Simulation summary

When the Y-Mn-Ru compound Y₂MnRu₃ [P6₃/mmc] is calculated with r²SCAN, the volume magnetization μ_0M is 0.26 T and the spin polarization ratio at the Fermi level is -28 %. We ran r2SCAN+U on sodium silver molybdenum chloride (NaAgMoCl₆) [P3̄1c] and found that its volume magnetization μ_0M is 0.11 T. When Rb₂RhBr₂F₄ [I4/mmm] is calculated with r²SCAN, the volume magnetization μ_0M is 0.058 T. When RbPtF6 [P-1] is calculated with r²SCAN, the volume magnetization μ_0M is 0.093 T. We ran r²SCAN on the Cr-Ni-Pt compound CrNi₄Pt₇ [P1̄] and found that its volume magnetization μ_0M is 0.14 T and its spin polarization ratio at the Fermi level is -56 %. When Hf2MnFe5B2 [P4/mbm] is calculated with r²SCAN, the volume magnetization μ_0M is 1.00 T and the spin polarization ratio at the Fermi level is -65 %. We ran r²SCAN on the Mg-V-Ru compound MgV₃Ru₄ [P4/mmm] and found that its volume magnetization μ_0M is 0.076 T and its spin polarization ratio at the Fermi level is 22 %. We ran r2SCAN+U on rubidium cerium chromium oxide (Rb₂CeCrO₄) [P3̄m1] and found that its volume magnetization μ_0M is 0.36 T and its spin polarization ratio at the Fermi level is 100 %.